{"formula": "CuZnGeSi2As5", "sg": "P1", "xc": "a calculation of effective masses (r2SCAN on HSE06's structure, without spin-orbit coupling)", "minimum interband spacing to the next-higher band over near-edge electron states [eV]": 0.94, "minimum splitting between the top two valence bands near the VBM [eV]": 0.14}
{"formula": "α-titanium nitride bromide", "sg": "Pmmn", "xc": "r²SCAN", "minimum interband spacing to the next-higher band over near-edge electron states [eV]": 1.27, "minimum splitting between the top two valence bands near the VBM [eV]": 0.15, "average in-plane electron effective mass (r2SCAN) [m_e]": 0.28}
{"formula": "ThZrN2I2", "sg": "Pmmn", "xc": "r2SCAN+rVV10", "minimum interband spacing to the next-higher band over near-edge electron states [eV]": 1.67, "minimum splitting between the top two valence bands near the VBM [eV]": 0.64, "energy of the lowest opposite-spin conduction state above the conduction band minimum [eV]": 0.00, "absolute VBM offset between spin channels [eV]": 0.00, "average in-plane electron effective mass [m_e]": 0.29}